First-principles data

HSE (33% exact exchange) defect energies with PBEsol corrections in mass action gives GaAs, doped with 10^18.5 cm⁻³ Zn, grown at 750 °C with anion share 0.5 and 10^−1 bar of hydrogen, annealed at 450 °C a log₁₀ of the hole density in cm⁻³ of 18.50 and a compensating charge density (log10 of the value in cm⁻³) of 12.53.
r2SCAN gives molybdenum trioxide (MoO3) [P63, hexagonal] a net spin moment of 0.0 Bohr magnetons per atom.
Measurements on Al2Th (P6/mmm) find a density of 6.822 g/cm³ (X-ray density). r2SCAN predicts that Al2Th [I41/amd, tetragonal] has a density ρ of 6.71 g cm⁻³, an E_hull (compound itself excluded from the hull) of -58 meV/atom, a cohesive energy of the solid of 4.88 eV per atom and a total DOS at the Fermi energy of 0.10 per eV per atom.
In experiments on CoF2 (rutile, P42/mnm), the Néel temperature is 38 K (approximate). r2SCAN+U fit to orders, Monte Carlo gives fluorite-type cobalt(II) fluoride an antiferromagnetic ordering temperature T_N by total-energy mapping of 7 K.